Simulation summary

Calculations on molybdenum diselenide (0001) [P6$_3$/mmc] with a tantalum pentoxide (100) [C2/c] overlayer with r2SCAN+rVV10 with HSE06 band edges yield a hole barrier from Ta$_2$O$_5$ into MoSe$_2$ of -2.95 eV and an electron barrier from MoSe$_2$ into Ta$_2$O$_5$ of 0.33 eV. With r2SCAN+rVV10 with HSE06 band edges, we obtain for LaSb$_5$O$_{12}$(10$\bar{1}$1) [R$\bar{3}$m] with a cadmium sulfide (10$\bar{1}$0) [P6$_3$mc] overlayer a hole barrier from CdS into LaSb$_5$O$_{12}$ of 1.29 eV and an electron barrier from LaSb$_5$O$_{12}$ into CdS of -1.22 eV. With r2SCAN+rVV10 with HSE06 band edges, we obtain for Pbcm TlF(100) on R-3m GeSb2Te4(0001) a hole barrier from TlF into GeSb$_2$Te$_4$ of -1.52 eV and an electron barrier from GeSb$_2$Te$_4$ into TlF of 1.74 eV. With r2SCAN+rVV10 with HSE06 band edges, we obtain for manganese telluride (10$\bar{1}$0) [P6$_3$/mmc] with a strontium telluride (100) [Fm$\bar{3}$m] overlayer a hole barrier from SrTe into MnTe of 0.482 eV and an electron barrier from MnTe into SrTe of 1.61 eV. Calculations on Cu$_2$CdSiTe$_4$(103) [I$\bar{4}$2m] with a zirconium triselenide (101) [P2$_1$/m] overlayer with r2SCAN+rVV10 with HSE06 band edges yield a hole barrier from ZrSe$_3$ into Cu$_2$CdSiTe$_4$ of -0.370 eV and an electron barrier from Cu$_2$CdSiTe$_4$ into ZrSe$_3$ of -0.563 eV. With r2SCAN+rVV10 with HSE06 band edges, we obtain for La$_2$TiO$_5$(001) [Pnma] with a Na$_3$OCl(110) [Pm$\bar{3}$m] overlayer a hole barrier from Na$_3$OCl into La$_2$TiO$_5$ of 1.12 eV and an electron barrier from La$_2$TiO$_5$ into Na$_3$OCl of -0.31 eV. Calculations on silicon(100) [Fd$\bar{3}$m] with a magnesium hydride (110) [P4$_2$/mnm] overlayer with r2SCAN+rVV10 with HSE06 band edges yield a hole barrier from MgH$_2$ into Si of -2.88 eV and an electron barrier from Si into MgH$_2$ of 0.886 eV. Calculations on Fm-3m PbF2(111) on P63/mmc SrCuAs(0001) with r2SCAN+rVV10 with HSE06 band edges yield a hole barrier from PbF$_2$ into SrCuAs of -4.41 eV. With r2SCAN+rVV10 with HSE06 band edges, we obtain for F-43m AlP(110) on I-42d ZnGeAs2(110) (remark: not checked against measurements) a hole barrier from AlP into ZnGeAs$_2$ of -1.35 eV and an electron barrier from ZnGeAs$_2$ into AlP of -0.11 eV. With r2SCAN+rVV10 with HSE06 band edges, we obtain for AgIn$_5$Se$_8$(001) [P$\bar{4}$2m] with a germanium(100) [Fd$\bar{3}$m] overlayer a hole barrier from Ge into AgIn$_5$Se$_8$ of 0.65 eV and an electron barrier from AgIn$_5$Se$_8$ into Ge of 0.14 eV. Calculations on gallium arsenide (100) [F$\bar{4}$3m] with a nickel oxide (100) [Fm$\bar{3}$m] overlayer with r2SCAN+rVV10 with HSE06 band edges yield a hole barrier from NiO into GaAs of -1.92 eV and an electron barrier from GaAs into NiO of 1.40 eV. With r2SCAN+rVV10 with HSE06 band edges, we obtain for strontium titanate (110) [Pm$\bar{3}$m] with a rubidium iodide (100) [Fm$\bar{3}$m] overlayer a hole barrier from RbI into SrTiO$_3$ of 0.675 eV and an electron barrier from SrTiO$_3$ into RbI of 1.94 eV. With DFT-HSE06, we obtain for zinc germanium arsenide (100) [I$\bar{4}$2d] with a gallium phosphide (100) [F$\bar{4}$3m] overlayer, lattice match 3 (remark: not checked against measurements) a hole barrier from GaP into ZnGeAs$_2$ of -0.56 eV and an electron barrier from ZnGeAs$_2$ into GaP of 0.61 eV. With r2SCAN+rVV10 with HSE06 band edges, we obtain for hafnium oxide (111) [Fm$\bar{3}$m] with a zinc metavanadate (201) [C2/m] overlayer a hole barrier from ZnV$_2$O$_6$ into HfO$_2$ of -0.444 eV and an electron barrier from HfO$_2$ into ZnV$_2$O$_6$ of -2.29 eV. Calculations on BaAgSb(0001) [P6$_3$/mmc] with a calcium titanium silicate (100) [P2$_1$/c] overlayer with r2SCAN+rVV10 with HSE06 band edges yield a hole barrier from CaTiSiO$_5$ into BaAgSb of -4.89 eV and an electron barrier from BaAgSb into CaTiSiO$_5$ of -0.508 eV. With r2SCAN+rVV10 with HSE06 band edges, we obtain for Fm-3m CaF2(110) on P-43m Cu3VS4(110) a hole barrier from CaF$_2$ into Cu$_3$VS$_4$ of -4.75 eV and an electron barrier from Cu$_3$VS$_4$ into CaF$_2$ of 2.74 eV.